Calculated properties

* PbSrTe2 in #166: r2SCAN (remark: doubtful) phonon thermal conductivity κ_ph in the plane normal to c at 300 K 1.189 W/m·K